Computed values

cubic Mn3Cr2Ge3O12 in Ia-3d by r2SCAN+U and HSE06 → ε_s 13.6
orthorhombic Mg2CdTeSe2 in Cmc2_1 by r2SCAN and r2SCAN+rVV10 → ε_s 7.9
monoclinic SrLaFeRuO6 in Pc by r2SCAN+U and HSE06 → ε_s 27.1
CsRbThSnS4 in P2/m by GGA-PBEsol → ε_s 26.9
monoclinic ZnTiSiO5 in Cc by r2SCAN meta-GGA → ε_s 14.0
triclinic CrO(SeO4) in P-1 by r2SCAN and PBEsol+U → ε_s 20.7
Ba4As2S in I-42d by r2SCAN and r2SCAN+rVV10 → ε_s 22.4
orthorhombic Sr2OIBr in Ima2 by r2SCAN meta-GGA → ε_s 10.7
monoclinic K2HgSiSSe3 in Cm by GGA-PBEsol (remark: doubtful) → ε_s 11.6
monoclinic C2H3AgN4 in C2/c by r2SCAN and r2SCAN+rVV10 → ε_s 4.3
cubic ordered NaCl0.75Br0.25 in Pm-3m by r2SCAN+D3(BJ) → ε_s 5.6
Li2BaTiO4 in I-42m by r2SCAN meta-GGA → ε_s 11.1
Ba2ScAlTe5 in Cmc21 by r2SCAN and r2SCAN+rVV10 → ε_s 14.2
tetragonal InAlB2N4 in I-42m by GGA-PBEsol → ε_s 13.6
rhombohedral LiCa2AgF6 in R3 by r2SCAN+D4 → ε_s 9.3
β-potassium chromate(VI) by PBE0 → ε_s 8.8 [experiment: static permittivity = 7.3 (298 K, at 60 MHz)]
trigonal AgAsF6 (silver hexafluoroarsenate(V)) in P-31c by r2SCAN meta-GGA → ε_s 4.8
rhombohedral SrGeF6 (strontium hexafluorogermanate) in R-3 by r2SCAN meta-GGA → ε_s 5.3
Tutton salt Tl2Ni(SO4)2·6H2O by r2SCAN+U and HSE06 → ε_s 8.2
tetragonal KLiGa2S4 in I-4 by r2SCAN meta-GGA → ε_s 9.5
chalcopyrite ZGP in I-42d by r2SCAN meta-GGA → ε_s 12.2 [experiment: static permittivity = 11.48 (chalcopyrite)]
triclinic Na3CoO3 in P-1 by r2SCAN+U and HSE06 → ε_s 7.2
Ca2InNbO6 in P21/c by B3LYP → ε_s 31.6 [experiment: Ca(In0.5Nb0.5)O3 (alloy, perovskite): static permittivity = 30 (ceramic, microwave frequency)]
pyrite-type GeN2, +1.5% (001) biaxial strain, out-of-plane dimension fixed by r2SCAN meta-GGA → ε_s 16.0